Simulation summary

Ag4Bi4Se7S (R3m) | GGA-PBEsol | volume of the unit cell (hexagonal axes) 1126 Å³ | number of atoms in the cell 48
hexagonal CeZnGe (P6<sub>3</sub>/mmc) | optB86b-vdW | unit cell volume 128.4 Å³ | number of formula units Z 2